We ran r2SCAN+U on monoclinic VAl2O4 [C2/m] and found that its unit cell volume is 539.3 Å³ and its number of formula units Z is 8. We ran DFT (PBEsol) on tetragonal V4ZrHf3Ge4 [I4mm] and found that its unit cell volume is 387.7 Å³ and its number of formula units Z is 2. When trigonal IrRbTe2 [P-3m1] is calculated with DFT (r2SCAN), the conventional cell volume (4 atoms) is 118.7 Å³. We ran DFT (r2SCAN) on tetragonal NbPb2LaO6 [P4/mmm] and found that its unit-cell volume is 162.2 Å³, its number of formula units Z is 1 and its volume per atom is 16.22 Å³.